First-principles data

formula & space group & system & functional & remark & result \\
\hline
GaCuRuSc & F$\bar{4}$3m, cubic & - & r²SCAN & - & Drude plasma frequency 5.47 eV; rms band velocity at the Fermi level 5.70 ×10⁵ m/s; resistivity–mean free path product (ρλ) 9.48 ×10⁻¹⁶ Ω m² \\
(100)-oriented TaAg$_{3}$Te$_{2}$Se$_{2}$ surface & Cmm2, orthorhombic & top layer Te, then a half-occupied layer of Ag and AgTaSe$_{2}$, from the bulk band edges & r2SCAN+rVV10 & - & surface electron affinity 4.24 eV \\
Sn2Se3 & P-3m1 & - & r²SCAN & - & magnetic moment per atom 0.00 Bohr magnetons per atom \\
LaRbO$_{2}$ & R$\bar{3}$m, rhombohedral & - & r²SCAN & - & dimensionless Fröhlich coupling strength for electrons 3.06; electron-polaron binding energy E$_{b}$ 175 meV; polaron effective mass m*$_{p}$ (electron) 1.4 m₀; average LO phonon energy 55 meV \\
Rb3VS4 & Pnma & - & HSE & - & calculated band gap 2.73 eV \\
CuMnCr4Se8 & F-43m & - & r²SCAN & metallic, and in good metals electrons carry most of the heat & ratio of bulk modulus to shear modulus 2.81; longitudinal sound velocity 4.54 km s⁻¹; transverse sound velocity 2.23 km s⁻¹; average acoustic velocity 2.50 km s⁻¹; T$_{Debye}$ 271 K; minimum phonon thermal conductivity 0.66 W/m-K \\
ZrTiPSe2 & P2/m & - & rVV10 & - & bulk modulus K 52 GPa \\
NaAl23N24 & R3 & - & HSE & - & calculated widest gap in the density of states around E$_{F}$ 3.702 eV; calculated HOMO-LUMO gap 0.184 eV; largest local spin magnetic moment μ$_{spin}$ 0.475 μ_B \\
Yb$_{3}$P$_{6}$O$_{6}$N$_{8}$ & P$\bar{3}$, trigonal & 300 K & r²SCAN & - & median group velocity of heat-carrying phonons along the direction of lowest thermal conductivity 0.93 km s⁻¹; median relaxation time of heat-carrying phonons along the lowest-κ direction 1.4 ps \\
perovskite ScSmO$_{3}$ & - & 300 K & r²SCAN & - & κ$_{L}$ along a 4.4 W/m-K; b-axis lattice thermal conductivity 4.3 W/m-K; phonon thermal conductivity parallel to c 4.9 W/m-K \\
VIn$_{3}$F$_{6}$ & Pnnm, orthorhombic & - & r2SCAN+U & - & average electron effective mass 24.00 m₀ \\
TiGaTl$_{2}$Cl$_{6}$ & P$\bar{1}$, triclinic & - & r2SCAN+U+rVV10 & - & 3d orbital population per Ti atom (occupied states) 2.4; barycentre of the filled part of the Ti 3d band referenced to the valence band edge E$_{v}$ -2.58 eV; 3p orbital population per Cl atom (occupied states) 5.4; barycentre of the filled part of the Cl 3p band referenced to the valence band edge E$_{v}$ -3.21 eV \\
Sr3GeO & Imma & on the lattice of Ba3GeO & HSEsol+SOC & - & calculated band gap 0.50 eV \\
β-V$_{2}$N & P$\bar{3}$1m, trigonal & - & r²SCAN & - & intrinsic resistivity at 300 K 37.0 micro-ohm cm \\
CaRhSbO6 & P-31c & 121Sb Mössbauer spectrum & r²SCAN & - & Sb isomer shift relative to InSb 7.01 mm/s; Sb quadrupole coupling constant -2.90 mm/s; antimony electric field gradient (V$_{zz}$) 6.62 ×10²¹ V/m²; antimony electric field gradient (EFG) asymmetry parameter 0.51 \\
Hg2CdS3 & Cc & - & r2SCAN+rVV10 & - & m*$_{DOS}$ (electrons) 0.051 m₀; CB effective density of states at 300 K 2.9e+17 per cm³; CB1–CB2 separation 1.83 eV; hole effective mass 0.78 m₀; valence-band density-of-states effective mass 1.8 m₀; effective density of states in the valence band at 300 K 6.3e+19 per cm³ \\
CdAg$_{2}$GeSeTe$_{3}$ & Ama2, orthorhombic & - & PET-OMat-S (machine-learned potential) & - & Hill-averaged shear modulus G$_{H}$ 13.46 GPa; Hill Young's modulus E$_{H}$ 36.19 GPa; largest normal-mode wavenumber at the simulation cell's Brillouin-zone center 222.6 cm⁻¹; total energy minus that of the Cm configuration in which 50% of pairs are unlike 3.494 meV per atom; isotropic Poisson ratio (VRH) 0.344; v$_{L}$ (polycrystal) 3.169 km s⁻¹ \\
NiPtF6 & R-3 & - & PBEsol+DMFT & - & maximum PM-phase persistent d-shell moment 1.907 μ_B; instantaneous d-shell moment (maximum over sites) 1.935 μ_B \\
CrSiTe4 & C2/m & - & r2SCAN+rVV10 & - & largest magnetic moment from the spin density integrated over an atomic sphere 2.89 μ_B \\
CuZnV2O6 & P1 & - & r2SCAN+U & - & E$_{f}$ -1.98 eV per atom \\
CoLa$_{2}$BaS$_{5}$ & I4/mcm, tetragonal & 600 K & r²SCAN & - & median phonon MFP for thermal transport 8.7 nm; median velocity of the phonons responsible for heat conduction 2.4 km s⁻¹; median phonon lifetime (heat-carrying modes) 3.4 ps \\
Na(110) deposited on LuPd(110) & - & - & r2SCAN+rVV10 & - & W$_{sep}$ 1.02 J/m²; shortest film–substrate distance 2.89 Å; work function of Na minus that of LuPd -0.539 eV \\
FrRbK2OI2 & I4mm & - & GGA-PBEsol & - & lowest ω$_{opt}$(Γ) (< 0 if imaginary) 30.97 cm⁻¹; average electronic part of the relative permittivity 3.200; static refractive index n(0) averaged over directions 1.789 \\
Zn(0001) contact to SnO$_{2}$(110) & - & - & r2SCAN+rVV10 with HSE06 band edges & this method failed a lab check: a barrier's change between two metals on one substrate & Schottky barrier to the conduction band -0.25 eV; Schottky barrier to the valence band 3.10 eV \\
Al$_{2}$Sc$_{6}$C & Fm$\bar{3}$m, cubic & - & r²SCAN & - & wavelength at the reflectance minimum 470 nm; R$_{min}$ at the reflectivity dip 43 % \\
stibioclaudetite (SbAsO$_{3}$) & P2$_{1}$/c, monoclinic & point defect V$_{O}$, reduced coordinates (0.14, 0.21, 0.57), position 4e & r2SCAN+rVV10 with HSE06 band edges & further charges may be stable & E$_{ZPL}$ (electron capture, initial charge +2) 2.73 eV; lattice relaxation energy for electron capture by the +2 charge state 1.73 eV; mean phonon energy ħω for electron capture at q = +2 23 meV; lower limit on the Huang–Rhys factor for electron capture by a center of charge +2 76.7; classical barrier height E$_{b}$ for radiationless electron capture at defect charge +2 0.15 eV; luminescence band maximum for radiative capture of an electron by the defect with charge +2 1.00 eV \\
K$_{6}$Br$_{5}$Cl & C2/m, monoclinic & - & r2SCAN + spin-orbit coupling & - & SOC-induced valence-band spin splitting 0.00 meV; valence-band spin-splitting constant 0.00 eV Å; conduction band spin-splitting energy 0.00 meV; CB spin-splitting coefficient α 0.00 eV Å \\
TaCuAg$_{2}$S$_{4}$ & Pmn2$_{1}$, orthorhombic & - & r²SCAN & - & electron effective mass along the c axis 0.65 m₀; electron effective mass along [010] 1.4 m₀; m$_{e}$*[100] 2.9 m₀ \\
Pt$_{3}$RhMg$_{4}$ & P4/mmm, tetragonal & - & r²SCAN & - & Drude plasma frequency 5.05 eV; rms band velocity at the Fermi level 6.92 ×10⁵ m/s; resistivity–mean free path product (ρλ) 15.5 ×10⁻¹⁶ Ω m²; lowest plasma frequency ω$_{p}$ 4.86 eV; maximum plasma frequency 5.14 eV; resistivity–mean free path product along the best axis 13.4 ×10⁻¹⁶ Ω m² \\
AlYLa & P$\bar{6}$m2, hexagonal & - & r²SCAN & - & lanthanum electric field gradient (V$_{zz}$) 10.2 ×10²¹ V/m²; lanthanum electric field gradient (EFG) asymmetry parameter 0.00; unsigned quadrupole coupling constant (QCC) of La 50.9 MHz; highest nuclear quadrupole resonance frequency of lanthanum 10.9 MHz \\
Sn$_{4}$S$_{5}$ & I4/m, tetragonal & (110) in-plane biaxial strain of -1.2% & r²SCAN & - & lowest ω$_{opt}$(Γ) (< 0 if imaginary) 69.52 cm⁻¹ \\
AuPt$_{2}$Ca$_{5}$ & I4/mcm, tetragonal & - & r²SCAN & - & V/N 26.3 Å3/atom \\